Simulation summary

TlPbInCl6 (P312) | r²SCAN+rVV10 shifted to the HSE06 gap | n<sub>o</sub>(589 nm) 1.96 | refractive index along the c axis at 589 nm 1.91